First-principles data

At the r2SCAN meta-GGA level, Sc2InGa (Fm-3m, No. 225) shows a unit cell volume of 329.0 Å³ and a number of formula units Z of 4.
According to PET-MAD-S 1.6 (machine-learned potential), K3GaH2F4 (C2/m, No. 12) has a unit-cell volume of 318.3 Å³ and a number of formula units Z of 2.
According to PET-OMat-S (machine-learned potential), InGa2Sb2As (P3m1, No. 156) has a conventional cell volume of 180.9 Å³, a number of formula units Z of 1 and a volume per atom of 30.14 Å³.
According to r²SCAN+rVV10, CsK2P (P63mc) has a unit cell volume of 301.0 Å³, a number of atoms in the cell of 8 and a volume per atom of 37.62 Å³.
According to SevenNet-l3i5 (machine-learned potential), Sr2Rh (Fm-3m, No. 225) has a unit cell volume (12 atoms) of 398.6 Å³.
At the r2SCAN meta-GGA level, beta-AgVO3 (Cm, No. 8) shows a unit-cell volume (40 atoms) of 498.8 Å³.
At the r²SCAN+rVV10 level, Li2BaSnS4 (I-42m, No. 121) shows a unit cell volume of 377.1 Å³ and a number of atoms in the cell of 16.
According to r2SCAN meta-GGA, TbMnO3 (Pnma) has a conventional cell volume of 226.8 Å³ and a number of atoms in the cell of 20.
According to r2SCAN meta-GGA, PbLu3V4O16 (Amm2, No. 38) has a volume of the conventional unit cell of 1253 Å³ and a number of atoms in the cell of 96.
At the PET-OMat-S (machine-learned potential) level, SnSi7 (P-43m, No. 215) shows a volume of the unit cell of 176.4 Å³ and a number of formula units Z of 1.
At the MACE-MPA-0 (machine-learned potential) level, Ta3Hf2C5 (Cm, No. 8) shows a conventional cell volume of 245.9 Å³ and a number of formula units Z of 2.
According to DFT-LDA, fcc In has a unit cell volume (4 atoms) of 99.41 Å³.
According to r2SCAN meta-GGA, Zr2NbSi2 (P4/mbm, No. 127) has a unit cell volume of 177.5 Å³, a number of atoms in the cell of 10 and a volume per atom of 17.75 Å³.
At the GGA-PBE level, Nb3Te4 (P6_3/m, No. 176) shows a conventional cell volume (14 atoms) of 366.7 Å³.
According to GGA-PBE, Mg4SiGe (P4/mmm, No. 123) has a volume of the unit cell of 130.2 Å³ and a number of formula units Z of 1.
According to MACE-MPA-0+D3(BJ) (machine-learned potential), Sr3Bi2S6 (R-3m) has a cell volume V (hexagonal axes) of 871.9 Å³ and a number of atoms in the cell of 33.
At the r2SCAN meta-GGA level, In2TiF6 (C2/m, No. 12) shows a volume of the unit cell (Z = 2) of 315.2 Å³.
According to revPBE+D3(BJ), CdZn3F8 (C2/m) has a unit cell volume (24 atoms) of 312.7 Å³.
At the rSCAN level, Se (Pm-3m) shows a unit cell volume of 22.24 Å³, a number of atoms in the cell of 1 and a volume per atom of 22.24 Å³.
At the rev-vdW-DF2 level, SrO2 (I4/mmm, No. 139) shows a unit-cell volume of 83.82 Å³, a number of atoms in the cell of 6 and a volume per atom of 13.97 Å³.
At the r²SCAN+rVV10 level, CsSbTe4 (P2_1/m, No. 11) shows a volume of the conventional unit cell of 444.7 Å³ and a number of formula units Z of 2.
At the r2SCAN meta-GGA level, HfWO5 (Pm, No. 6) shows a conventional cell volume of 95.20 Å³ and a number of atoms in the cell of 7.
According to MACE-MPA-0 (machine-learned potential), CaCu3B (P-6m2) has a volume of the unit cell of 73.00 Å³ and a number of formula units Z of 1.
According to r2SCAN meta-GGA, Rh2NbAl (P4/mmm, No. 123) has a unit cell volume (Z = 1) of 57.72 Å³.